formula, space group, system, functional, remark, result
AgHg2InSe4, I-42m, -2% biaxial strain in the (001) plane, PET-MAD-S 1.6 (machine-learned potential), without LO-TO splitting, highest optical phonon frequency at Γ 196 1/cm
Au(001)/GaAs(001) interface with C on the As site, -, 1.56×10¹⁴ per cm², HSE06, an idealized interface; the same calculation in r2SCAN failed its lab check on Si and Ge, electron Schottky barrier height 0.99 eV; SBH for holes 0.36 eV
PaScTe4, P2/m, -, r2SCAN+rVV10, -, hole effective mass at 15 degrees from the direction perpendicular to the bc plane 1.2 mₑ; effective mass of holes in the b direction 1.4 mₑ; valence-band hole effective mass at an angle of 15° to c 2.6 mₑ
(NH4)2Cu(PO3F)2·2H2O, C2/m, -, r2SCAN+U+rVV10, -, ⟨q_Bader⟩(N) -1.17 e; ⟨q_Bader⟩(H) 0.54 e; ⟨q_Bader⟩(Cu) 1.36 e; ⟨q_Bader⟩(P) 3.88 e; ⟨q_Bader⟩(O) -1.45 e; ⟨q_Bader⟩(F) -0.85 e
Li2PuSe3, C2/m, -, r2SCAN, -, theoretical E_g (direct) 0.51 eV; theoretical band gap with SOC 0.38 eV
Sm5Tl3, I4/mcm, -, r2SCAN, -, distance between nearest samarium atoms 3.12 Å; distance between nearest thallium atoms 3.12 Å; closest Sm–Tl contact distance 3.21 Å
Ba5Tl3, P6_3/mcm, -, r2SCAN, -, ρ 5.85 g/cm3; E_compound − E_competing phases 49 meV atom⁻¹; crystal binding energy relative to isolated atoms 2.45 eV/atom; DOS at the Fermi level 0.72 per eV per atom
HfNb2P(010) surface, Cmcm, 14.7 Å film, PET-OMat-S (machine-learned potential), -, surface energy γ 2.14 J m-2
Cd5In2O18Sn5, P2_1/m, -, HSE06, -, theoretical E_g (direct) 2.25 eV
CrPPd, P-62m, -, SevenNet-0 (machine-learned potential), -, average volume per atom 14.3 Å³/atom
Ba4MnO12Sn3, Im-3m, -, r2SCAN+U, -, 11 component of the elastic stiffness tensor in Voigt notation 294 GPa; 12 component of the elastic stiffness tensor in Voigt notation 92.9 GPa; 44 component of the elastic stiffness tensor in Voigt notation 111 GPa
Ca2PdPt2, Immm, -, r2SCAN, -, ħω_max 30 meV
cuprite Cu2O, -, Cl–N defect pair (Cl_O–N_O), HSE06, Cl_O–N_O(-1) has rearranged away from the named sites; Cl_O–N_O can rearrange into a lower defect, complex binding energy (energy cost of separating the pair) for Cl_O⁰ + N_O⁻ ⇌ (Cl_O-N_O)⁻ 0.69 eV
Ti2Ni9Pt, P4/mmm, -, r2SCAN, -, small-sphere absorption in water over the 400–700 nm range 9.2 μm²/μm³; small-sphere absorption in water over the 700–1350 nm range 3.0 μm²/μm³
CGaV2 MAX phase, -, +2% biaxial strain in the (0001) plane, HSE06, -, average DOS within approximately ±0.2 eV of the Fermi level 0.431 states/eV per atom; strain energy 10.84 meV atom⁻¹; average in-plane stress (σ_xx + σ_yy)/2 (tensile > 0) 6.678 GPa
TlLa4Te3, Pm-3m, (100) surface, r2SCAN+rVV10, -, surface energy γ 0.65 J m-2